First-principles data

tetragonal Nb5Se2 in I4/mmm, No. 139 by r2SCAN+rVV10 => density ρ 7.83 g/cm^3, energy relative to the most stable decomposition products 14 meV/atom, cohesive energy 6.14 eV per atom, DOS at E_F 0.62 per eV per atom
β-Si3N4, O–C complex (O_i–C_Si) by HSE06 (remark: C_Si–O_i(0) can rearrange into a lower defect; C_Si–O_i can rearrange into a lower defect) => metastable (0/-) level relative to the valence band maximum 3.15 eV, metastable (0/-) level's depth below the conduction band minimum 2.62 eV